* Ni7O8 (Fm-3m): r²SCANh electronic band gap (r2SCANh hybrid meta-GGA) 2.04 eV, offset of the lowest direct bandgap above the fundamental bandgap with the r2SCANh hybrid functional 0.24 eV
* CaCuF4 (I4/mcm): r²SCANh electronic band gap (r2SCANh hybrid meta-GGA) 4.21 eV, offset of the lowest direct bandgap above the fundamental bandgap with the r2SCANh hybrid functional 0.05 eV